CoSnBr₆ [C2/c, #15] by r²SCAN+U+rVV10 shifted to the HSE06 gap -> absorption threshold for vertical transitions at α = 1 μm⁻¹ 3.02 eV, computed blueshift of the absorption onset from the bandgap 0.14 eV, absorption threshold for vertical transitions at α = 10 μm⁻¹ 3.26 eV, α at 589 nm (direct transitions only) 0.00 per μm, ideal PCE at 0.5 μm absorber thickness (direct transitions only) 4.4 %
V5WCr6 [Cmmm] by DFT (r2SCAN) -> saturation magnetisation μ_0M_s 0.26 T, spin polarization of the density of states at the Fermi level -60 %